Compound, Symmetry, Method, Result
Bi12TiO20, No. 197, rVV10, volume of the conventional unit cell 1097 Å³; number of formula units Z 2; volume per atom 16.62 Å³
ZnGe2Sn3O6, No. 99, DFT-LDA, volume of the conventional unit cell 183.3 Å³; number of formula units Z 1